First-principles data

We ran DFT-r2SCAN on orthorhombic Cu$_{3}$Ca$_{2}$ (space group Immm) and found that its cell volume V is 198.0 Å³ and its number of atoms in the cell is 10.
We ran DFT-PBEsol on trigonal ZnMgO$_{2}$ (space group P3m1) and found that its cell volume V is 114.5 Å³, its number of formula units Z is 3 and its volume per atom is 9.545 Å³.
When orthorhombic PtI$_{4}$ (platinum(IV) iodide) (space group Cmmm) is calculated with rev-vdW-DF2, the cell volume V is 332.7 Å³ and the number of atoms in the cell is 10.
When trigonal AgScS$_{2}$ (space group P3m1) is calculated with DFT-r2SCAN, the cell volume V (4 atoms) is 83.51 Å³ and the volume per atom is 20.88 Å³.
When orthorhombic Al$_{2}$PbTe$_{4}$ (space group Cccm) is calculated with r2SCAN+rVV10, the cell volume V (Z = 4) is 899.9 Å³ and the volume per atom is 32.14 Å³.
We ran DFT-PBEsol on cubic Sn$_{4}$GaIn$_{3}$Pd$_{4}$ (space group P$\bar{4}$3m) and found that its cell volume V is 255.4 Å³ and its number of formula units Z is 1.
When orthorhombic W$_{2}$TaB$_{4}$ (space group Immm) is calculated with DFT-PBEsol (remark: doubtful: it relaxed to a cell whose proportions differ from the given one's by over 8%), the cell volume V (14 atoms) is 136.4 Å³.
We ran r2SCAN+rVV10 on triclinic PbC$_{4}$F$_{2}$ (space group P$\bar{1}$) and found that its cell volume V (21 atoms) is 260.6 Å³.